Compound, Space group, Theory, Isochoric heat capacity CV at T = 50 K [J/(mol K)], Isochoric heat capacity CV at T = 100 K [J/(mol K)], Isochoric heat capacity CV at T = 200 K [J/(mol K)], Isochoric heat capacity CV at T = 298 K [J/(mol K)], Isochoric heat capacity CV at T = 600 K [J/(mol K)], Isochoric heat capacity CV at T = 1000 K [J/(mol K)]
LaCo2B2, I4/mmm, DFT-r2SCAN, 18.0, 44.5, 79.0, 97.5, 116.5, 121.5
AsCa2O12W2Y, I4_1/a, DFT-r2SCAN, 52, 144, 265, 331, 409, 434
Ag3CsHo2Te5, Cmcm, r²SCAN+rVV10, 164, 235, 264, 270, 273, 274
NH4MnAs3S6, R3, DFT-r2SCAN, 86, 171, 248, 274, 308, 332
hexagonal perovskite rubidium magnesium hydride (RbMgH3), -, DFT-r2SCAN, 18.0, 34.0, 53.0, 70.5, 102.0, 115.0
PZT 25/75 (Pb4ZrTi3O12), I4mm, DFT-r2SCAN, 102, 206, 342, 406, 470, 488
AlInO2, R-3m, DFT-r2SCAN, 10.4, 26.8, 56.8, 74.4, 92.0, 96.8
CsLuS2, R-3m, r²SCAN+rVV10, 36.4, 65.6, 88.0, 94.0, 98.4, 99.2
Ni7Pt, Fm-3m, DFT-r2SCAN, 36.0, 110.4, 168.8, 184.8, 196.0, 198.4
N4P2Zn, R-3, DFT-r2SCAN, 7.7, 29.4, 70.0, 100.1, 144.9, 162.4
BaLaNbO6Zn, P1, DFT-r2SCAN, 44, 103, 173, 206, 236, 244
calcium manganese diphosphate (CaMnP2O7), P-1, r²SCAN+U, 26, 78, 144, 183, 238, 260
Ge3Y, Cmcm, DFT-r2SCAN, 34.4, 70.4, 90.4, 95.6, 98.8, 99.2
KSmHP3O10, P-1, DFT-r2SCAN, 51, 115, 197, 250, 333, 368
RhSeF, C2/m, r²SCAN+rVV10, 12.9, 35.1, 59.4, 67.2, 72.9, 74.1
sidorenkite (sodium manganese carbonophosphate) (Na3Mn(CO3)(PO4)), -, r²SCAN+U, 44, 117, 190, 228, 283, 307
CaSeO4·2H2O, C2/c, r²SCAN+rVV10, 35, 83, 144, 181, 232, 257
NbO3Sr, Pnma, DFT-r2SCAN, 19.0, 46.5, 83.0, 100.5, 117.5, 122.0
AlSe2Tl, I4/mcm, r²SCAN+rVV10, 45.6, 68.0, 86.8, 93.2, 98.0, 99.2
strontium dialuminate (SrAl4O7), Pmn2_1, DFT-r2SCAN, 35, 80, 151, 200, 264, 286
SrAl2GeO6, C2/c, DFT-r2SCAN, 31, 73, 136, 174, 223, 239
BaBPO5, P3221, DFT-r2SCAN, 24.8, 53.6, 93.6, 122.4, 168.0, 186.4
Au3GeSr, P4/nmm, DFT-r2SCAN, 74.5, 104.5, 118.5, 122.0, 124.0, 124.5
InAlSe3, Cmc21, r²SCAN+rVV10, 43.5, 80.0, 107.5, 116.0, 122.5, 124.0
BaRu4Sb12, Im-3, DFT-r2SCAN, 153, 306, 388, 406, 420, 423
Be2K2O11Si3Zn2, Imma, DFT-r2SCAN, 60, 142, 258, 334, 436, 474
CGeO7Y2, P-1, DFT-r2SCAN, 26, 80, 151, 189, 240, 260
F2O6RhS2, P-1, r²SCAN+rVV10, 44, 88, 143, 179, 235, 257
K6MnS4, P6_3mc, r²SCAN+rVV10, 96, 191, 248, 262, 271, 273
CaZn2, Imma, DFT-r2SCAN, 28.2, 55.5, 69.0, 72.0, 74.1, 74.7
Ca2O8SrV2, R-3, DFT-r2SCAN, 46, 117, 203, 246, 298, 313
nickel(II) metaphosphate (NiP2O6), C2/c, r²SCAN+U, 15.3, 50.4, 106.2, 140.4, 189.9, 209.7